Simulation summary

| Compound | Space group | Method | Result |
|---|---|---|---|
| Cd1 K2 Sb2 Sr1 | Pmc2_1 | r2SCAN+rVV10 | electron DOS mass m_de 0.15 m₀; conduction band effective density of states N_c at 300 K 1.4e+18 per cm³; CB1–CB2 separation 0.83 eV; effective mass (holes) 0.62 m₀; DOS effective mass m*_DOS (holes) 1.0 m₀; effective density of states for holes at T = 300 K 2.7e+19 per cm³ |
| Ga1 Y1 Zn1 | P6_3mc | HSE12 | electronic density of states near the Fermi level (within about 0.2 eV) 0.097 states/eV per atom; Hill-averaged shear modulus G_H 66.59 GPa; VRH Young's modulus 155.6 GPa; elastic stiffness c11 169.8 GPa; elastic stiffness c12 44.19 GPa; elastic stiffness c13 38.32 GPa |